First-principles data

[r2SCAN meta-GGA] orthorhombic BaTa2F11 [No. 72]: spin polarization of the current = 100 %
[r2SCAN+rVV10] orthorhombic RbCe2S6 [No. 71]: spin polarization of the current = 100 %
[r2SCAN+U] rhombohedral KNi(CO3)2 [No. 148]: spin polarization of the current = 100 %
[r2SCAN+U+rVV10] rhombohedral AgNiF2 [No. 166]: spin polarization of the current = 4 %
[r2SCAN+U] trigonal Cs3LiPu2Br9 [No. 164]: spin polarization of the current = 100 %
[r2SCAN+U] monoclinic Cs3RbPu2Br9 [No. 12]: spin polarization of the current = 100 %
[r2SCAN meta-GGA] tetragonal Y2CrZnAs2O2 [No. 115]: spin polarization of the current = 100 %
[r2SCAN+rVV10] Cs2Ce3S6 [C2/m]: spin polarization of the current = 100 %